DFT results

Within HSE06+SOC, the junction between InP and InxAl1−xAs (x = 0.8125), strained to InP (110) is found to have a conduction-band edge of In0.8125Al0.1875As above that of InP of -0.144 eV, a valence-band edge of InP above that of In0.8125Al0.1875As of -0.467 eV, a calculated energy gap of InP of 1.384 eV and a calculated energy gap of In0.8125Al0.1875As of 0.773 eV.

Within HSE06+SOC, the junction between CdxMg1−xS (x = 0.1875) and Cd0.4375Mg0.5625S0.6875Se0.3125, strained to InP (001) is found to have a conduction-band edge of Cd0.4375Mg0.5625S0.6875Se0.3125 above that of Cd0.1875Mg0.8125S of -0.432 eV, a valence-band edge of Cd0.1875Mg0.8125S above that of Cd0.4375Mg0.5625S0.6875Se0.3125 of -0.418 eV, a calculated energy gap of Cd0.1875Mg0.8125S of 3.697 eV and a calculated energy gap of Cd0.4375Mg0.5625S0.6875Se0.3125 of 2.847 eV.

the junction between InSb and InAs1−xSbx (x = 0.875), strained to InAs0.125Sb0.875 (001) was studied in HSE06+SOC (remark: a layer has next to no gap), where its conduction-band edge of InAs0.125Sb0.875 above that of InSb equals -0.189 eV, its valence-band edge of InSb above that of InAs0.125Sb0.875 equals 0.068 eV, its calculated energy gap of InSb equals 0.104 eV and its calculated energy gap of InAs0.125Sb0.875 equals -0.016 eV.

the junction between SrHfO3 and LaLuxY1−xO3 (x = 0.75), strained to BaSn0.75Ge0.25O3 (001) was studied in a dielectric-dependent hybrid+SOC (remark: this method failed a lab check: barrier for electrons), where its conduction-band edge of LaLu0.75Y0.25O3 above that of SrHfO3 equals 0.988 eV.

Within HSE06+SOC, the junction between AlxGa1−xSb (x = 0.4375) and In0.1875Al0.1875Ga0.625As0.125Sb0.875, strained to InP0.625Sb0.375 (001) is found to have a conduction-band edge of In0.1875Al0.1875Ga0.625As0.125Sb0.875 above that of Al0.4375Ga0.5625Sb of -0.384 eV, a valence-band edge of Al0.4375Ga0.5625Sb above that of In0.1875Al0.1875Ga0.625As0.125Sb0.875 of -0.087 eV, a calculated energy gap of Al0.4375Ga0.5625Sb of 1.124 eV and a calculated energy gap of In0.1875Al0.1875Ga0.625As0.125Sb0.875 of 0.652 eV.

MgS0.3125Te0.6875/Hg0.5Zn0.25Mg0.25Se on GaSb(001) was studied in HSE06+SOC, where its conduction-band edge of Hg0.5Zn0.25Mg0.25Se above that of MgS0.3125Te0.6875 equals -1.768 eV, its valence-band edge of MgS0.3125Te0.6875 above that of Hg0.5Zn0.25Mg0.25Se equals 0.058 eV, its calculated energy gap of MgS0.3125Te0.6875 equals 2.700 eV and its calculated energy gap of Hg0.5Zn0.25Mg0.25Se equals 0.990 eV.

Within a dielectric-dependent hybrid+SOC, the junction between β-AlGaO3 and β-(AlxGa1−x)2O3 (x = 0.375), strained to β-Al1.25Ga0.75O3 (010) is found to have a conduction-band edge of β-Al0.75Ga1.25O3 above that of β-AlGaO3 of -0.325 eV, a calculated energy gap of β-AlGaO3 of 6.453 eV and a calculated energy gap of β-Al0.75Ga1.25O3 of 6.104 eV.

Y0.5Bi0.5ScO3/KNbO3 on SrTiO3(001) was studied in a dielectric-dependent hybrid+SOC (remark: this method failed a lab check: barrier for electrons), where its conduction-band edge of KNbO3 above that of Y0.5Bi0.5ScO3 equals -2.243 eV.

Within HSE06+SOC, InAs0.9375P0.0625/In0.1875Ga0.8125Sb on GaSb(001) is found to have a conduction-band edge of In0.1875Ga0.8125Sb above that of InAs0.9375P0.0625 of 0.768 eV, a valence-band edge of InAs0.9375P0.0625 above that of In0.1875Ga0.8125Sb of -0.646 eV, a calculated energy gap of InAs0.9375P0.0625 of 0.303 eV and a calculated energy gap of In0.1875Ga0.8125Sb of 0.425 eV.

In0.375Al0.625P0.75Sb0.25/GaAs on GaAs(110) was studied in HSE06+SOC, where its conduction-band edge of GaAs above that of In0.375Al0.625P0.75Sb0.25 equals 0.024 eV, its valence-band edge of In0.375Al0.625P0.75Sb0.25 above that of GaAs equals 0.015 eV, its calculated energy gap of In0.375Al0.625P0.75Sb0.25 equals 1.266 eV and its calculated energy gap of GaAs equals 1.304 eV.

the junction between ZnTe and Hg0.5Cd0.375Mg0.125S0.5625Te0.4375, strained to ZnTe (001) was studied in HSE06+SOC, where its conduction-band edge of Hg0.5Cd0.375Mg0.125S0.5625Te0.4375 above that of ZnTe equals -1.462 eV, its valence-band edge of ZnTe above that of Hg0.5Cd0.375Mg0.125S0.5625Te0.4375 equals 0.256 eV, its calculated energy gap of ZnTe equals 1.989 eV and its calculated energy gap of Hg0.5Cd0.375Mg0.125S0.5625Te0.4375 equals 0.782 eV.

Within HSE06+SOC, the junction between InSb and CdxMg1−xTe (x = 0.125), strained to InSb (110) (remark: this method failed a lab check: barrier for electrons) is found to have a conduction-band edge of Cd0.125Mg0.875Te above that of InSb of 1.164 eV.

the junction between Si1−xGex (x = 0.96875) and Si1−xGex (x = 0.75), strained to Ge (001) was studied in HSE06+SOC, where its conduction-band edge of Si0.25Ge0.75 above that of Si0.03125Ge0.96875 equals -0.0737 eV, its valence-band edge of Si0.03125Ge0.96875 above that of Si0.25Ge0.75 equals 0.129 eV, its calculated energy gap of Si0.03125Ge0.96875 equals 0.733 eV and its calculated energy gap of Si0.25Ge0.75 equals 0.788 eV.

Within HSE06+SOC, the junction between InAs and AlxGa1−xSb (x = 0.6875), strained to InAs (110) is found to have a conduction-band edge of Al0.6875Ga0.3125Sb above that of InAs of 1.36 eV, a valence-band edge of InAs above that of Al0.6875Ga0.3125Sb of -0.387 eV, a calculated energy gap of InAs of 0.300 eV and a calculated energy gap of Al0.6875Ga0.3125Sb of 1.27 eV.

the junction between GaAs and Al0.0625Ga0.9375As0.875Sb0.125, strained to GaAs (110) was studied in HSE06+SOC, where its conduction-band edge of Al0.0625Ga0.9375As0.875Sb0.125 above that of GaAs equals 0.0551 eV, its valence-band edge of GaAs above that of Al0.0625Ga0.9375As0.875Sb0.125 equals -0.192 eV, its calculated energy gap of GaAs equals 1.30 eV and its calculated energy gap of Al0.0625Ga0.9375As0.875Sb0.125 equals 1.17 eV.

Within HSE06+SOC, the junction between InAs1−xPx (x = 0.875) and InAs1−xPx (x = 0.625), strained to InP (001) is found to have a conduction-band edge of InAs0.375P0.625 above that of InAs0.125P0.875 of -0.116 eV, a valence-band edge of InAs0.125P0.875 above that of InAs0.375P0.625 of -0.163 eV, a calculated energy gap of InAs0.125P0.875 of 1.234 eV and a calculated energy gap of InAs0.375P0.625 of 0.956 eV.

the junction between InxAl1−xAs (x = 0.3125) and In0.5625Ga0.4375As0.8125P0.1875, strained to InP (001) was studied in HSE06+SOC, where its conduction-band edge of In0.5625Ga0.4375As0.8125P0.1875 above that of In0.3125Al0.6875As equals -0.715 eV, its valence-band edge of In0.3125Al0.6875As above that of In0.5625Ga0.4375As0.8125P0.1875 equals -0.228 eV, its calculated energy gap of In0.3125Al0.6875As equals 1.709 eV and its calculated energy gap of In0.5625Ga0.4375As0.8125P0.1875 equals 0.766 eV.

the junction between AlxGa1−xAs (x = 0.4375) and InxGa1−xP (x = 0.4375), strained to GaAs (001) was studied in HSE06+SOC, where its conduction-band edge of In0.4375Ga0.5625P above that of Al0.4375Ga0.5625As equals -0.182 eV, its valence-band edge of Al0.4375Ga0.5625As above that of In0.4375Ga0.5625P equals 0.221 eV, its calculated energy gap of Al0.4375Ga0.5625As equals 1.916 eV and its calculated energy gap of In0.4375Ga0.5625P equals 1.955 eV.

Within HSE06+SOC, the junction between Ge1−xSnx (x = 0.03125) and AlAs1−xPx (x = 0.4375), strained to Ge (110) (remark: this method failed a lab check: barrier for electrons) is found to have a conduction-band edge of AlAs0.5625P0.4375 above that of Ge0.96875Sn0.03125 of -0.065 eV.

Within HSE06+SOC, the junction between InP and InxGa1−xAs (x = 0.875), strained to InP (001) is found to have a conduction-band edge of In0.875Ga0.125As above that of InP of -0.461 eV, a valence-band edge of InP above that of In0.875Ga0.125As of -0.553 eV, a calculated energy gap of InP of 1.38 eV and a calculated energy gap of In0.875Ga0.125As of 0.369 eV.

the junction between In0.6875Al0.125Ga0.1875As and InP, strained to InP (001) was studied in HSE06+SOC, where its conduction-band edge of InP above that of In0.6875Al0.125Ga0.1875As equals 0.250 eV, its valence-band edge of In0.6875Al0.125Ga0.1875As above that of InP equals 0.426 eV, its calculated energy gap of In0.6875Al0.125Ga0.1875As equals 0.708 eV and its calculated energy gap of InP equals 1.384 eV.

La0.5Y0.5ScO3/KNbO3 on SrTiO3(001) was studied in a dielectric-dependent hybrid+SOC (remark: this method failed a lab check: barrier for electrons), where its conduction-band edge of KNbO3 above that of La0.5Y0.5ScO3 equals -3.456 eV.

AlAs0.3125Sb0.6875/Al0.8125Ga0.1875Sb on GaSb(110) was studied in HSE06+SOC, where its conduction-band edge of Al0.8125Ga0.1875Sb above that of AlAs0.3125Sb0.6875 equals 0.113 eV, its valence-band edge of AlAs0.3125Sb0.6875 above that of Al0.8125Ga0.1875Sb equals -0.215 eV, its calculated energy gap of AlAs0.3125Sb0.6875 equals 1.460 eV and its calculated energy gap of Al0.8125Ga0.1875Sb equals 1.359 eV.

Within HSE06+SOC, the junction between ZnxCd1−xSe (x = 0.25) and CdxMg1−xSe (x = 0.4375), strained to Zn0.25Cd0.75Se (001) is found to have a conduction-band edge of Cd0.4375Mg0.5625Se above that of Zn0.25Cd0.75Se of 0.511 eV, a valence-band edge of Zn0.25Cd0.75Se above that of Cd0.4375Mg0.5625Se of 0.423 eV, a calculated energy gap of Zn0.25Cd0.75Se of 1.54 eV and a calculated energy gap of Cd0.4375Mg0.5625Se of 2.47 eV.